Calculated properties

Formula; Symmetry; Case; Functional; Remark; Result; measured
C13H16Ru; P-1; at 8 gigapascals; vdW-DF-cx; -; computed electronic band gap 3.07 eV; -
B1 magnesium selenide; -; -; PBEsol; -; "average electronic part of the relative permittivity 6.686; directionally averaged long-wavelength refractive index 2.586; double refraction (ne − no) 0.000"; electronic permittivity 5.9 (rock salt), refractive index 2.44 (rock salt, at 589 nm)
ScCuRaS3; Cmcm; -; r2SCAN; -; "E above hull 0.0 meV per atom; E_coh per atom 4.89 eV per atom; density ρ 5.37 g/cm3; ΔHf (incl. SOC) -1.844 eV per atom"; -
Sc4Mg3Fe; Im-3m; -; r2SCAN; -; "density ρ 2.95 g/cm3; ΔE vs. competing phases 117 meV per atom; E_coh per atom 3.18 eV per atom; DOS(EF) 1.11 per eV per atom"; -
β-gallium(III) oxide; C2/m; carbon–hydrogen defect pair (C_O–H_i); PBE0; -; "binding energy of the complex (isolated defects minus complex) for (C_O–H_i)⁺ formed from C_O⁰ + H_i⁺ 0.11 eV; binding energy of the complex (isolated defects minus complex) for (C_O–H_i)⁻ formed from C_O²⁻ + H_i⁺ 2.53 eV"; -
PtMgTeO6; P4_2nm; -; HSE06; -; enthalpy of formation -1.25 eV per atom; -
Ba3Pd2Bi4; C2/m; -; r2SCAN+rVV10; -; C46 6.1 GPa; -
vanadium oxydifluoride; Imm2; free-standing 2D crystal, 1L nanosheet; HSE06+D3; -; net magnetization 0.25 μ_B/atom; -
Nb3MoCu2Al6; P3m1; +4.5% shear strain between [11-20] and [0001]; r2SCAN; -; "average nearest-neighbor distance 2.567 Å; shortest Mo–neighbor distance in the first coordination shell 2.813 Å; longest Mo–neighbour distance in the first coordination sphere 3.199 Å"; -
R-3m AgScO2(01-12) on F-43m CdTe(110), fit 2; -; -; r2SCAN+rVV10; -; "ideal work of separation 0.670 J/m^2; shortest nearest-neighbor distance across the interface 2.35 Å; interfacial dipole shift -0.824 eV"; -
LaRbCs2F6; P2_1/c; -; r2SCAN; -; energy spacing of the two uppermost valence bands 0.00 eV; -
Al3NiHf3Ge2; P-62m; -; r2SCAN; -; "hafnium 5d density of states at the Fermi energy per eV per hafnium atom 0.77; nickel 3d density of states at the Fermi energy per eV per nickel atom 0.44; aluminum 3p density of states at the Fermi energy per eV per aluminum atom 0.12; germanium 4s density of states at the Fermi energy per eV per germanium atom 0.008; germanium 4p density of states at the Fermi energy per eV per germanium atom 0.082"; -
PtFeZr4; I422; -; r2SCAN; -; average spin moment per Fe atom including induced moments 2.21 μB; -
TmPrS3; P2_1/m; -; r2SCAN; -; "bulk-to-shear modulus ratio 2.02; longitudinal sound velocity 4.84 km s⁻¹; S-wave velocity VS 2.64 km s⁻¹; average sound velocity 2.95 km s⁻¹; Debye characteristic temperature 309 K; minimum lattice thermal conductivity κ_min 0.70 W/mK"; -
FeGeS; P2_1/c; -; r2SCAN+SOC; The undoped crystal's own electrons and holes change the coefficient by 10 μV/K or more up to 10¹⁹ per cm³ at 600 K and up to 10²⁰ at 900 K, and the second set's often at heavier doping and lower temperature too. Those values, of which some even have their sign reversed, hang on the gap, and on giving electrons and holes the same relaxation time. r2SCAN usually makes a gap too narrow; "Seebeck coefficient S of the undoped material in its most conductive direction at 300 K -311 uV/K; Seebeck coefficient S of the undoped material in its most conductive direction at 600 K -226 uV/K; Seebeck coefficient S of the undoped material in its most conductive direction at 900 K -247 uV/K; intrinsic Seebeck coefficient along the second most conductive axis at 300 K -672 uV/K; intrinsic Seebeck coefficient along the second most conductive axis at 600 K -404 uV/K; intrinsic Seebeck coefficient along the second most conductive axis at 900 K -219 uV/K"; -
NpBaNa2Cl8; P2/m; -; r2SCAN+rVV10; -; magnetisation μ0M 0.098 T; -